Computed values

crystal; symmetry; method; unit cell volume [Å³]; number of formula units Z; volume per atom [Å³]
germanium ditelluride; P2₁/c; r2SCAN+rVV10; 1723; 16; 35.90